{"formula": "Na8Tl7PbNi8F48", "sg": "P3", "xc": "r2SCAN meta-GGA", "cell volume V (72 atoms) [Å³]": 987.8}
{"formula": "w-aluminium nitride", "xc": "PBE+D3", "cell volume V (Z = 2) [Å³]": 42.24}
{"formula": "CTe2", "sg": "P42/mnm", "xc": "r²SCAN+D3(BJ)", "cell volume V [Å³]": 218.7, "number of formula units Z": 2}
{"formula": "LaTiBi3", "sg": "Pbcm", "xc": "r²SCAN+rVV10", "cell volume V (Z = 4) [Å³]": 574.8, "volume per atom [Å³]": 28.74}
{"formula": "CuCdInS3", "sg": "Cm", "xc": "DFT (PBEsol)", "cell volume V (Z = 2) [Å³]": 264.9}
{"formula": "InGa2As3", "sg": "P3m1", "xc": "PET-MAD-S 1.6+D3(BJ) (machine-learned potential)", "cell volume V [Å³]": 145.9, "number of formula units Z": 1, "volume per atom [Å³]": 24.32}
{"formula": "Cs3Bi3Te2SSe3", "sg": "Cm", "xc": "r2SCAN meta-GGA", "cell volume V [Å³]": 867.7, "number of formula units Z": 2}
{"formula": "Al4AsSb3", "sg": "P-4m2", "xc": "DFT (PBE)", "cell volume V [Å³]": 227.9, "number of formula units Z": 1}